Calculated properties

cubic NbC
functional: PBEsol, Reuss's bound at 300 K
Reuss bulk modulus at 300 K by PBEsol: 310 GPa
measured: bulk modulus 311 GPa (NaCl type)

ScHfAl3C4 (P63mc)
functional: PBEsol, Reuss's bound at 300 K
Reuss bulk modulus at 300 K by PBEsol: 178.4 GPa

K4P3 (#63)
functional: PBEsol, Reuss's bound at 300 K
Reuss bulk modulus at 300 K by PBEsol: 15.6 GPa

Ac4Pb3 (#220)
functional: PBEsol, Reuss's bound at 300 K
Reuss bulk modulus at 300 K by PBEsol: 40.5 GPa

Zr2RuSi2 (#127)
functional: PBEsol, Reuss's bound at 300 K
Reuss bulk modulus at 300 K by PBEsol: 175.2 GPa

Dy3Hg2CdSn2 (Cmcm)
functional: PBEsol, Reuss's bound at 300 K
Reuss bulk modulus at 300 K by PBEsol: 69.7 GPa

Sr4LaRh6P6 (#229)
functional: PBEsol, Reuss's bound at 300 K
Reuss bulk modulus at 300 K by PBEsol: 112 GPa

Na12BeTe3F8 (#217)
functional: PBEsol, Reuss's bound at 300 K
Reuss bulk modulus at 300 K by PBEsol: 29.9 GPa

BaTaNbO6 (#143)
functional: PBEsol, Reuss's bound at 300 K
Reuss bulk modulus at 300 K by PBEsol: 79.2 GPa

LaPdGe (#62)
functional: PBEsol, Reuss's bound at 300 K
Reuss bulk modulus at 300 K by PBEsol: 82.9 GPa

BaSnS2 (#14)
functional: PBEsol, Reuss's bound at 300 K
Reuss bulk modulus at 300 K by PBEsol: 20.7 GPa

CaCdGe (#189)
functional: PBEsol, Reuss's bound at 300 K
Reuss bulk modulus at 300 K by PBEsol: 52 GPa